Computed values

r2SCANh predicts that SrHgSeS (Cm) has a conventional cell volume (8 atoms) of 247.9 Å³.
DFT (PBEsol) predicts that LiCa4Sc3 intermetallic (Cmmm) has a conventional cell volume of 485.2 Å³ and a number of atoms in the cell of 16.
AM05 gives Sc2ZnAl3 intermetallic (R-3m) a conventional cell volume (hexagonal axes, 18 atoms) of 312.4 Å³ and a volume per atom of 17.36 Å³.
SevenNet-l3i5 (machine-learned potential) gives Sc2CuO4 (R3m) (remark: doubtful: it relaxed to a cell whose proportions differ from the given one's by over 8%) a conventional cell volume (hexagonal axes, Z = 3) of 262.1 Å³ and a volume per atom of 12.48 Å³.
OFR2 predicts that barium strontium tin oxide (Ba3Sr3Sn2O2) (R-3m) has a conventional cell volume (hexagonal axes) of 871.9 Å³ and a number of formula units Z of 3.
PET-OMat-S (machine-learned potential) predicts that Co3Cu3Sn2 intermetallic (Pmm2) has a conventional cell volume of 108.3 Å³ and a number of atoms in the cell of 8.
r2SCAN meta-GGA gives yttrium gold telluride (Y5AuTe4) (I4/m) a conventional cell volume of 580.2 Å³, a number of atoms in the cell of 20 and a volume per atom of 29.01 Å³.
r2SCAN meta-GGA predicts that Sc5Zr2NbP8 (R3m) has a conventional cell volume (hexagonal axes, 48 atoms) of 877.4 Å³ and a volume per atom of 18.28 Å³.
r2SCAN meta-GGA gives TaIr8 (I4/mmm) a conventional cell volume of 262.9 Å³ and a number of formula units Z of 2.
HSE06 hybrid DFT gives RuCuAl6 (Fm-3m) a conventional cell volume of 460.2 Å³ and a number of atoms in the cell of 32.
PET-OMat-S (machine-learned potential) gives rock-salt YSb (Fm-3m) a conventional cell volume (8 atoms) of 239.2 Å³ and a volume per atom of 29.90 Å³.
r2SCAN meta-GGA gives Tl2SnSe4 (Ama2) a conventional cell volume of 925.7 Å³ and a number of formula units Z of 4.
HSEsol gives ordered In0.5Ga0.5Te (P63mc) a conventional cell volume (8 atoms) of 262.4 Å³ and a volume per atom of 32.80 Å³.
rigid-ion Morse (force field) predicts that Ba6SiGeO10 (I-42m) has a conventional cell volume of 623.6 Å³ and a number of formula units Z of 2.
r2SCAN meta-GGA predicts that Sc3N (R-3) has a conventional cell volume (hexagonal axes, 24 atoms) of 442.1 Å³.
r2SCAN+rVV10 predicts that Cs3Nb(O2)4 (I-42m) has a conventional cell volume of 442.6 Å³, a number of atoms in the cell of 24 and a volume per atom of 18.44 Å³.